Simulation summary

When Au1 Cs1 Se3 (space group C2/c, no. 15) is calculated with r2SCAN + SOC (remark: The undoped crystal's own electrons and holes change the coefficient by 10 μV/K or more up to 10¹⁸ per cm³ at 900 K, and the second set's often at heavier doping and lower temperature too. Those values hang on the gap, and on giving electrons and holes the same relaxation time. r2SCAN usually makes a gap too narrow. HSE06 gives these bands a gap of 1.71 eV), the intrinsic conductivity per unit relaxation time (σ/τ) at T = 600 K is 2.8e-05 ×10¹⁸ per Ω m s and the intrinsic conductivity per unit relaxation time (σ/τ) at T = 900 K is 0.0030 ×10¹⁸ per Ω m s.
When Y6PtAs2Te3 (space group C2/m) is calculated with r2SCAN+rVV10, the calculated E_gap with SO coupling is 0.00 eV.
We ran DFT-PBEsol on Fe4 Hf1 Pd1 (space group F-43m, no. 216) and found that its frequency of the lowest Γ-point optical mode (negative values denote imaginary frequencies) is 141.0 cm-1.
We ran r2SCAN+U and HSE06 on Ca2TaVO6 (space group P-1) and found that its high-frequency dielectric constant is 4.53, its ionic permittivity is 19.2, its refractive index is 2.13, its Δn is 0.090, its sub-bandgap reflectance is 0.130 and its electronic polarizability α_e is 15.1 Å³ per formula unit.
When B4 Cr2 Mn1 Mo1 (space group Pmm2, no. 25) is calculated with DFT-r2SCAN, the net spin moment is 0.00 Bohr magnetons per atom.
We ran r2SCAN+rVV10 on Ba2Au (space group C2/m) and found that its calculated E_gap with SO coupling is 0.00 eV.
We ran DFT-r2SCAN on C1 Fe1 Ga1 Y2 (space group P4/mmm, no. 123) and found that its absolute value of eQV_zz/h at the gallium nucleus is 3.26 MHz, its position of the highest-frequency peak in the gallium NQR spectrum is 1.71 MHz, its V_zz(C) is -1.90 ×10²¹ V/m² and its asymmetry parameter η of the C EFG tensor is 0.02.
When the (510) face of Nb2 O5 (space group Cmmm, no. 65) is calculated with DFT-r2SCAN, the E_surf is 0.88 J/m^2.